crystal, symmetry, theory, result
C₆H₉N₃S₂, P2₁, rVV10, unit cell volume (40 atoms) 462.0 Å³
BeZn4S3Te2, R3m, PET-OMat-S (machine-learned potential), unit cell volume (hexagonal axes) 678.0 Å³; number of formula units Z 3
Ga₃NiY, Pnma, GGA-PBE, unit cell volume (Z = 4) 350.2 Å³
CoNiSi₄, P4/mmm, DFT-LDA, unit cell volume 74.22 Å³; number of atoms in the cell 6
InSc₂Zn, Cmcm, GGA-PBEsol, unit cell volume 318.1 Å³; number of formula units Z 4
Al₈Cu₃Ru, C222, r²SCAN, unit cell volume 353.3 Å³; number of atoms in the cell 24
AgCaS₃Y, C2/m, r²SCAN, unit cell volume (Z = 4) 530.2 Å³
LiPd₂Sb, Fm3̄m, r²SCAN+rVV10, unit cell volume (16 atoms) 249.4 Å³
Ge₃SiSn₂, P3m1, GGA-PBE, unit cell volume 163.2 Å³; number of formula units Z 1
Hf₅N₆Zr, P2/m, r²SCAN, unit cell volume (12 atoms) 139.0 Å³; volume per atom 11.58 Å³
SSb₃Se, Cmcm, BEEF-vdW, unit cell volume 573.5 Å³; number of formula units Z 4; volume per atom 28.68 Å³
TiNi9Si2, P4/mmm, r²SCAN, unit cell volume 128.6 Å³; number of atoms in the cell 12
Mo₄Nb₃Ta, P4/mmm, HISS, unit cell volume 131.1 Å³; number of formula units Z 1
Ge₃LaRh, I4mm, GGA-PBEsol, unit cell volume (10 atoms) 194.4 Å³; volume per atom 19.44 Å³
F₄GeSn, C222₁, GGA-PBEsol, unit cell volume 399.2 Å³; number of atoms in the cell 24
RhCuAl4, Cmmm, GGA-PBE, unit cell volume 201.0 Å³; number of atoms in the cell 12
CoCu₃Ni₂Sn₆, R3̄, r²SCAN, "unit cell volume (hexagonal axes, Z = 3) 635.7 Å³"
CoPt3Al4, R3, EAM (force field), unit cell volume (hexagonal axes) 355.3 Å³; number of atoms in the cell 24
carborundum (SiC), P6₃/mmc, GFN1-xTB (tight binding), unit cell volume 61.91 Å³; number of atoms in the cell 4
Cr₂MnSi₆, Fmmm, r²SCAN, unit cell volume 416.9 Å³; number of formula units Z 4
lead nickelate (PbNiO₃), Pm3̄m, GGA-PBEsol, unit cell volume 53.73 Å³; number of formula units Z 1; volume per atom 10.75 Å³
Al₅Fe₂Hf, I4/mmm, r²SCAN, unit cell volume (16 atoms) 235.8 Å³
GeSU, I4/mmm, HSE, unit cell volume (12 atoms) 246.0 Å³
MoTaTe₄, P6̄m2, rev-vdW-DF2, unit cell volume 156.4 Å³; number of atoms in the cell 6; volume per atom 26.07 Å³
AlTa₇, Im3̄m, r²SCAN, unit cell volume (16 atoms) 282.4 Å³
Au₃F₂H₄Na₃, Cm, r²SCAN, unit cell volume (24 atoms) 360.5 Å³; volume per atom 15.02 Å³
Sc2FeAl4Si2, I4/mmm, r²SCAN, unit cell volume (18 atoms) 298.8 Å³
AuCu₃Mg₂, R3̄m, GGA-PBE, unit cell volume (hexagonal axes) 282.9 Å³; number of formula units Z 3; volume per atom 15.71 Å³
SSc₂Te₅, Cm, r²SCAN+D3(BJ), unit cell volume 858.8 Å³; number of formula units Z 4
Mg2Hg2Zn3S7, Cm, MACE-MPA-0 (machine-learned potential), unit cell volume (Z = 2) 640.2 Å³
Al₃Ir₄MgRh₄Zn₄, P4̄2m, PET-OMAD-S (machine-learned potential), unit cell volume (Z = 1) 213.8 Å³
La2PtCuZn4, Amm2, vdW-DF2, unit cell volume (16 atoms) 353.6 Å³; volume per atom 22.10 Å³